Computed values

Calculations on stannite Cu2ZnGeS4 with PBEsol yield a volume of the conventional unit cell (16 atoms) of 292.9 Å³.